First-principles data

r²SCAN+U predicts that Rb7EuFe6O2(PO4)8 in P-1 has a magnetisation μ0M of 0.22 T.

r2SCAN meta-GGA gives Na2Tl2Se5S in Cm, No. 8 (remark: doubtful: it relaxed to a cell whose proportions differ from the given one's by over 8%) a hole conductivity effective mass (directional harmonic mean) of 1.400 m₀, an arithmetic mean of the Voigt and Reuss shear moduli of 9.47 GPa, a Hill-averaged Young's modulus of 24.38 GPa, a highest zone-center phonon frequency of the computed cell of 335.0 cm^-1, a mixing enthalpy with respect to Cm NaTlS3 and Cm NaTlSe3 of 14.32 meV/atom and a Poisson's ratio νH in the Hill approximation of 0.288.

DFT (PBEsol) gives a tin-on-copper substitution in chalcopyrite copper thiogallate (1 of 8 replaced) a ΔE_sub of 2.64 eV.

HSE06 hybrid DFT gives CsNbO(SO4)2 in Pnma, No. 62 a theoretical minimum direct band gap of 4.60 eV and a theoretical SOC-corrected band gap of 4.59 eV.

r2SCAN meta-GGA gives HfNiZn2 in Cmcm a ħω_p of 4.38 eV, an rms Fermi velocity ⟨v_F²⟩^(1/2) of 4.64 ×10⁵ m/s, a ρ·λ of 12.6 ×10⁻¹⁶ Ω m², a smallest intraband plasma frequency of 4.15 eV, a max. plasma freq. of 4.59 eV and a resistivity scaling figure of merit ρλ for the best axis of 11.9 ×10⁻¹⁶ Ω m².

r2SCAN meta-GGA predicts that rhombohedral stannous telluride has an a-axis lattice thermal conductivity at 300 K (r2SCAN, phonon BTE) of 1.94 W m-1 K-1, a BTE-calculated b-direction phonon thermal conductivity κph at 300 K in r2SCAN of 1.94 W m-1 K-1, a c-axis phonon thermal conductivity κph at T = 300 K (Boltzmann transport equation, r²SCAN meta-GGA) of 1.61 W m-1 K-1, a MFP below which phonons contribute 50% of κ_lat at 300 K (r²SCAN, BTE) of 5.5 nm, an average LTC at 300 K excluding isotope scattering, from r2SCAN Boltzmann transport calculations of 1.85 W m-1 K-1 and a four-phonon contribution to the total scattering rate of heat-carrying phonons at 300 K (BTE, r2SCAN) of 24.2 %. Measurements on SnTe (Fm-3m) find a thermal conductivity of 9.1 W/(m K) (300 K).

HSE06 hybrid DFT predicts that RuRhAl in Cmcm, No. 63 has a lowest zone-centre optic mode frequency (negative when imaginary) of -47.04 cm^-1.

r²SCAN+rVV10 predicts that the (010) surface of Sc3GeSe2 in Immm has a surface formation energy of 0.84 J/m2.